Formula, Space group, Method, Bulk modulus B_0 [GPa]
Cu3Au-type ZrIr₃, -, DFT (PBEsol), 299
CsAlTi₂O₆, "P1̄, No. 2", r²SCAN+rVV10, 86